- SbBO₃ (P2₁/c): HSE calculated lowest direct bandgap 5.02 eV
- Sr6YSc(BO3)6 (R-3): HSE calculated lowest direct bandgap 6.61 eV